Crystal  Symmetry  Case  Functional  Remark  Highest-frequency Γ mode without LO–TO splitting [cm-1]
Fe4 Pd1  C2/m  -  EAM (force field)  without LO-TO splitting  298
Al1 Ir1 Li2 O4  P2/m  -  r2SCAN meta-GGA  without LO-TO splitting  623
Al3 N8 Sc4 Y1  R3m  -  DFT (PBEsol)  without LO-TO splitting  709
B1 In2 La1 Pt2  P4/mmm  -  PET-OMat-S (machine-learned potential)  without LO-TO splitting  337
Al3 As5 In2  I-4m2  -  r2SCAN meta-GGA  without LO-TO splitting  375
In3Ga5N8  P3m1  -  PET-OMat-S (machine-learned potential)  without LO-TO splitting  668
K2ZnP4O12  Cc  -  r2SCAN meta-GGA  without LO-TO splitting  1302
As1 Ga3 In1 P3  R3m  same cell size and shape as InGa3P3Sb  DFT (PBEsol)  without LO-TO splitting  337